DFT (r2SCAN) predicts that PtSbS in P213 has a phonon contribution to the entropy (T = 50 K) of 13.2 J/(mol K), a phonon contribution to the entropy (T = 100 K) of 38.4 J/(mol K), a phonon contribution to the entropy (T = 200 K) of 79.2 J/(mol K), a phonon contribution to the entropy (T = 298 K) of 106.5 J/(mol K), a phonon contribution to the entropy (T = 600 K) of 157.2 J/(mol K) and a phonon contribution to the entropy (T = 1000 K) of 195.3 J/(mol K). r2SCAN+rVV10 gives α-Hg2MoO4 in C2/c a phonon contribution to the entropy (T = 50 K) of 35.0 J/(mol K), a phonon contribution to the entropy (T = 100 K) of 79.1 J/(mol K), a phonon contribution to the entropy (T = 200 K) of 149.1 J/(mol K), a phonon contribution to the entropy (T = 298 K) of 200.9 J/(mol K), a phonon contribution to the entropy (T = 600 K) of 308.0 J/(mol K) and a phonon contribution to the entropy (T = 1000 K) of 392.7 J/(mol K).